Calculated properties

compound	space group	case	method	remark	surface energy per unit area [J m-2]
Y2Mo3O12	C2/c	(110) surface	r2SCAN	-	0.51
Sc6Sn2N	Fm-3m	(111) surface, 10.3 Å film	r2SCAN	-	1.17
Al10B12Ba8O41(010) surface	P-1, #2	terminated by a half-occupied layer of Ba2O2 over a half-occupied layer of Ba2O2 and B	r2SCAN	-	1.07
W24AsN47	P1	(10-1) surface	r2SCAN	may be polar	1.49
LaIn3	Pm-3m	(111) surface, ending in LaIn3 over LaIn3	r2SCAN	-	0.74
lithium trivanadate (LiV3O8)	P2_1/m, #11	(20-1) face	r2SCAN	-	0.38
LiN3Zr2(110) surface	Cmcm, #63	-	r2SCAN	-	1.16
Al2MoO6(110) surface	P4_2/mnm, #136	-	PBEsol	-	0.77
Cs3I9P2(0001) surface	P-3m1, #164	-	r2SCAN+rVV10	-	0.15
Co2Ge2MoTi(110) surface	I-42d, #122	spin-unpolarized	r2SCAN+rVV10	-	2.87
strontium nickel molybdate (Sr2NiMoO6)	I4/m, #87	(112) face	r2SCAN+U	-	1.19
antiperovskite InNNi3(100) surface	-	spin-unpolarized	r2SCAN+rVV10	-	1.59
dysprosium oxysulfide (Dy2O2S)	P6_3/mmc, #194	(10-10) face	r2SCAN	-	1.00
AlB2-type CrB2	P6/mmm	(10-11) surface, ending in B over Cr	r2SCAN	-	2.14
Cr2MnTe6V(0001) surface	R-3, #148	-	r2SCAN	-	0.34
Zr6CuO	P-1	(121) surface	r2SCAN	-	1.64